Computed values

F₅GaIn₂ (space group C2/c) by r2SCAN+rVV10 and r2SCAN -> ν of the strongest IR band 533 cm⁻¹, maximum IR mode intensity 481 km/mol, combined IR intensity of all vibrational modes 2646 km/mol, maximum polar-mode LO frequency ωLO 594 cm⁻¹
GeMoO₄ (space group I4₁md) by r2SCAN+U and HSE06 -> ν of the strongest IR band 470 cm⁻¹, maximum IR mode intensity 1746 km/mol, combined IR intensity of all vibrational modes 6977 km/mol, maximum polar-mode LO frequency ωLO 769 cm⁻¹